Calculated properties

r2SCAN meta-GGA predicts that TaRb$_3$SeTe$_3$ (space group Cmc2$_1$) (Cm chemical order, 40% hetero-pairs) (remark: doubtful: the cells may differ in a second way, such as a distortion that only some of them made, so their differences needn't come from the stated change) has an energy relative to the R3m ordering of -0.002 meV atom⁻¹.